Task: estimate the r2SCAN meta-GGA result for Sr6Ge in P21/m (remark: the magnetic order is undecided).
Answer: magnetic moment 0.00 μB per formula unit

Task: estimate the r2SCAN meta-GGA result for defect chalcopyrite zinc gallium selenide.
Answer: total magnetic moment per formula unit 0.00 μB

Q: What does PBE+U give for Na2FeCr3O8 in C2/m (remark: another spin order may be lower)?
A: The magnetic moment per formula unit is 12.00 μB.

Task: estimate the r²SCAN-L result for Zr3N in R-3c.
Answer: total spin moment 0.00 μB/formula unit